First-principles data

Crystal & Space group & Method & Reuss-averaged bulk modulus B_R at 300 K (ML potential) [GPa] \\
\hline
AgCsSe & Cmcm & a learned potential, Reuss's bound at 300 K, on a structure that the potential relaxed and DFT didn't & 15.1 \\